Calculated properties

Rb2HfIBr5 in I4mm was studied in PBEsol, where its cell volume V equals 625.8 Å³ and its number of atoms in the cell equals 18.

Within r²SCAN, NbRu2Al in Fm-3m is found to have a cell volume V of 233.2 Å³, a number of atoms in the cell of 16 and a volume per atom of 14.58 Å³.

wurtzite InN was studied in LDA, where its volume of the unit cell (4 atoms) equals 61.08 Å³.

TaTi5O12 in C2/m was studied in r²SCAN, where its volume of the unit cell (Z = 2) equals 385.8 Å³.

Within PET-MAD-S 1.6 (machine-learned potential), La2PoTe in P4/mmm is found to have a conventional cell volume of 138.8 Å³ and a number of formula units Z of 1.

Within r²SCAN, Ca1 Cl6 Rh1 in R3̄ is found to have a volume of the unit cell (hexagonal axes) of 573.4 Å³, a number of formula units Z of 3 and a volume per atom of 23.89 Å³.

Within PBEsol, MgPd3 in Pmmn is found to have a volume of the conventional unit cell (Z = 2) of 119.9 Å³ and a volume per atom of 14.98 Å³.

Cu2 Se3 in P1̄ was studied in r²SCAN+rVV10, where its cell volume (20 atoms) equals 434.0 Å³.

Within PET-OMat-S (machine-learned potential), In5 Ni1 Pd4 in P4/mmm is found to have a cell volume (Z = 1) of 176.0 Å³.

Within CHGNet 0.3.0 (machine-learned potential), C3 Si1 Ta1 V1 in P3m1 is found to have a unit-cell volume of 71.98 Å³, a number of formula units Z of 1 and a volume per atom of 12.00 Å³.

Al1 O4 W1 in Cmmm was studied in MACE-MPA-0 (machine-learned potential) (remark: doubtful: it relaxed to a cell whose proportions differ from the given one's by over 8%), where its unit-cell volume equals 127.7 Å³ and its number of formula units Z equals 2.

Within optB88-vdW, C2 Si2 Ti3 V1 in Pm is found to have a volume of the unit cell (Z = 1) of 102.3 Å³.

Al1 Li7 Nb2 O10 in P1̄ was studied in r²SCAN, where its unit cell volume equals 180.0 Å³ and its number of atoms in the cell equals 20.

Within PET-OMAD-S (machine-learned potential), TaV2CN2 in Amm2 is found to have a unit cell volume of 112.0 Å³ and a number of formula units Z of 2.

Within PET-OMAD-S (machine-learned potential), CsCl-type LaCd is found to have a conventional cell volume (2 atoms) of 58.08 Å³.

Within LDA, GaB2As2Sb in P3m1 is found to have a volume of the conventional unit cell (Z = 1) of 105.2 Å³ and a volume per atom of 17.54 Å³.

Within PBEsol, phi-AgIn₂ is found to have a cell volume V of 261.3 Å³, a number of formula units Z of 4 and a volume per atom of 21.78 Å³.

Within r²SCAN+rVV10, Pb1 Se1 Sn4 Te4 in I4mm is found to have a volume of the unit cell (20 atoms) of 630.1 Å³.

Ba1 O2 Pd1 in P4/mmm was studied in HSE06, where its conventional cell volume (4 atoms) equals 63.12 Å³.

Within PBE, As3 Ga2 Sc1 in Cm is found to have a cell volume V of 613.5 Å³ and a number of formula units Z of 4.

TaPd5 in P2/m was studied in r²SCAN, where its cell volume V equals 90.99 Å³ and its number of atoms in the cell equals 6.

Within r²SCAN+rVV10, Li6 Se6 U1 in R3̄m is found to have a unit cell volume (hexagonal axes, Z = 3) of 970.3 Å³.

Within r²SCAN+rVV10, black phosphorus (P) is found to have a conventional cell volume (8 atoms) of 157.8 Å³ and a volume per atom of 19.72 Å³.

Within MACE-MPA-0 (machine-learned potential), Au1 C2 Cd1 Hf4 in P6̄m2 is found to have a unit cell volume (8 atoms) of 136.6 Å³ and a volume per atom of 17.07 Å³.